Simulation summary

Formula & Symmetry & Method & Cell volume [Å³] & Number of formula units Z \\
\hline
Ca3Mg4La & P4/mmm & DFT-PBEsol & 241.7 & 1 \\
In2GaSb3 & I-4m2, no. 119 & DFT-PBE & 412.0 & 2 \\